First-principles data

Task: estimate the BEEF-vdW result for Co2In3Ni in C2/m, monoclinic.
Answer: unit cell volume (Z = 2) 195.5 Å³

Task: estimate the LDA result for Cu3S4 in Fd-3m, cubic.
Answer: unit cell volume (Z = 8) 883.6 Å³ and volume per atom 15.78 Å³

Q: What does r2SCAN give for MgSb2O6 in P42/mnm?
A: The unit cell volume (Z = 2) is 201.8 Å³.

Task: estimate the LDA result for Al2AsP in P-4m2, tetragonal.
Answer: unit cell volume 84.55 Å³, number of formula units Z 1 and volume per atom 21.14 Å³

Q: What does PBEsol give for PtZn3 in P4/mmm?
A: The unit cell volume is 56.53 Å³ and the number of formula units Z is 1.

Task: estimate the HSE06+D3(BJ) result for La4SeS3At4 in Cm.
Answer: unit cell volume 838.4 Å³ and number of formula units Z 2

Q: What does PET-OMat-S (machine-learned potential) give for ScHfNi4 in F-43m?
A: The unit cell volume (Z = 4) is 327.7 Å³.

Q: What does r2SCAN give for C2CuK2O6 in Fdd2, orthorhombic?
A: The unit cell volume is 1231 Å³ and the number of atoms in the cell is 88.